First-principles data

With PBE, we obtain for cubic AgCu<sub>2</sub>Al (F-43m) a unit-cell volume of 227.1 Å³, a number of formula units Z of 4 and a volume per atom of 14.20 Å³.
With r2SCAN, we obtain for Y2MnAl3 (R-3m) a unit-cell volume (hexagonal axes, Z = 3) of 362.0 Å³.
Calculations on MgHfO3 (R3m) with r2SCAN yield a unit-cell volume (hexagonal axes, Z = 3) of 206.4 Å³ and a volume per atom of 13.76 Å³.
With r2SCAN+rVV10, we obtain for monoclinic Cs<sub>3</sub>SrBr<sub>5</sub> (C2/c) a unit-cell volume (108 atoms) of 4536 Å³.
Calculations on trigonal PbMg<sub>2</sub>Cl<sub>6</sub> (P-31m) with HSE06 yield a unit-cell volume of 228.5 Å³, a number of atoms in the cell of 9 and a volume per atom of 25.38 Å³.
With r2SCAN, we obtain for Au2IrO3 (P6/mmm) a unit-cell volume (12 atoms) of 179.5 Å³ and a volume per atom of 14.96 Å³.
With SOGGA, we obtain for tetragonal Zr<sub>2</sub>Ti<sub>2</sub>GeSi (P4mm) a unit-cell volume of 103.7 Å³ and a number of formula units Z of 1.
With PBEsol, we obtain for orthorhombic Sc<sub>2</sub>Ga<sub>3</sub> (Immm) a unit-cell volume of 182.9 Å³ and a number of atoms in the cell of 10.
Calculations on zinc-blende ZnS (F-43m) with PBE+D3 yield a unit-cell volume (8 atoms) of 154.8 Å³.
Calculations on cubic NbNi<sub>7</sub> (Fm-3m) with r2SCAN (remark: doubtful) yield a unit-cell volume (Z = 4) of 362.9 Å³ and a volume per atom of 11.34 Å³.
With PBEsol, we obtain for hexagonal ThIrCd (P-62m) a unit-cell volume (9 atoms) of 195.3 Å³ and a volume per atom of 21.70 Å³.
Calculations on rhombohedral SrTl<sub>2</sub>O<sub>2</sub> (R-3m) with SevenNet-0+D3(BJ) (machine-learned potential) yield a unit-cell volume (hexagonal axes, 15 atoms) of 317.6 Å³.